Calculated properties

We ran r2SCAN+rVV10 on orthorhombic ZnC4N6 (space group Pnma) and found that its formation energy relative to the convex hull is 293 meV/atom, its E_coh per atom is 5.36 eV per atom and its theoretical density is 1.99 g cm⁻³.
We ran r2SCAN+rVV10 on orthorhombic Ac2NCl3 (space group Ibam) and found that its formation energy relative to the convex hull is 0.0 meV/atom, its E_coh per atom is 5.33 eV per atom, its theoretical density is 6.02 g cm⁻³ and its formation energy E_f calculated with spin–orbit coupling (SOC) is -2.586 eV per atom.
We ran r²SCAN on rhombohedral Rh2S3 (space group R-3) and found that its formation energy relative to the convex hull is 72 meV/atom, its E_coh per atom is 4.50 eV per atom and its theoretical density is 5.77 g cm⁻³. Experimentally, Rh2S3 (Pbcn) has a cohesive energy of 4.61 eV per atom. Experimentally, Rh2S3 (orthorhombic, Pbcn) has a density of 6.4 g/cm³.
When monoclinic CaAs2O6 (space group C2/c) is calculated with r²SCAN, the formation energy relative to the convex hull is 80 meV/atom, the E_coh per atom is 4.62 eV per atom and the theoretical density is 4.40 g cm⁻³.
We ran r²SCAN on orthorhombic AlY2La (space group Immm) and found that its formation energy relative to the convex hull is 63 meV/atom, its E_coh per atom is 4.13 eV per atom and its theoretical density is 4.72 g cm⁻³.
When V2Se9 (space group C2/c) is calculated with r2SCAN+rVV10, the formation energy relative to the convex hull is 0.0 meV/atom, the E_coh per atom is 3.58 eV per atom and the theoretical density is 4.98 g cm⁻³.
We ran r2SCAN+rVV10 on tetragonal NH4AgMoS4 (space group I-4) and found that its formation energy relative to the convex hull is 56 meV/atom, its E_coh per atom is 3.66 eV per atom and its theoretical density is 3.23 g cm⁻³.
We ran r²SCAN on CmP3O9·3H2O (space group P-6) and found that its formation energy relative to the convex hull is 34 meV/atom, its E_coh per atom is 4.82 eV per atom, its theoretical density is 3.83 g cm⁻³, its M_tot is 7 μB per formula unit and its formation energy E_f calculated with spin–orbit coupling (SOC) is -1.993 eV per atom.
We ran r²SCAN on rhombohedral PaAg7Se6 (space group R3) and found that its formation energy relative to the convex hull is 0.0 meV/atom, its E_coh per atom is 3.46 eV per atom, its theoretical density is 7.22 g cm⁻³ and its formation energy E_f calculated with spin–orbit coupling (SOC) is -0.492 eV per atom.
We ran r²SCAN on KSc(SeO4)2 (space group C2/m) and found that its formation energy relative to the convex hull is 0.0 meV/atom, its E_coh per atom is 4.37 eV per atom and its theoretical density is 3.20 g cm⁻³.
When rhombohedral AuSrBaI (space group R3m) is calculated with r2SCAN+rVV10, the formation energy relative to the convex hull is 35 meV/atom, the E_coh per atom is 3.53 eV per atom, the theoretical density is 5.91 g cm⁻³ and the formation energy E_f calculated with spin–orbit coupling (SOC) is -1.162 eV per atom.
When KCuAuBr6 (space group P1) is calculated with r2SCAN+U+rVV10, the formation energy relative to the convex hull is 73 meV/atom, the theoretical density is 4.59 g cm⁻³ and the formation energy E_f calculated with spin–orbit coupling (SOC) is -0.634 eV per atom.
When monoclinic K3CsAs2O5 (space group Cm) is calculated with r²SCAN, the formation energy relative to the convex hull is 43 meV/atom, the E_coh per atom is 3.81 eV per atom and the theoretical density is 3.51 g cm⁻³.
When monoclinic ZnBa2GeO (space group P21/m) is calculated with r2SCAN+rVV10, the formation energy relative to the convex hull is 92 meV/atom, the E_coh per atom is 4.01 eV per atom and the theoretical density is 5.52 g cm⁻³.
When GdNaCs2Cl6 double perovskite is calculated with r2SCAN+rVV10, the formation energy relative to the convex hull is 0.0 meV/atom, the E_coh per atom is 4.00 eV per atom and the theoretical density is 3.58 g cm⁻³. As measured, GdNaCs2Cl6 (Fm-3m) has a density of 3.52 g/cm³.
We ran r2SCAN+rVV10 on C10H10N8Ni (space group P-1) and found that its formation energy relative to the convex hull is 283 meV/atom, its E_coh per atom is 4.86 eV per atom and its theoretical density is 1.68 g cm⁻³.